Q: What does HSE06 give for Sr(OH)<sub>2</sub>·H<sub>2</sub>O (Pm)?
A: The calculated smallest direct gap is 6.49 eV.